DFT results

[rev-vdW-DF2] CsSnF3 in R3c, rhombohedral: volume of the conventional unit cell (hexagonal axes, 30 atoms) = 675.6 Å³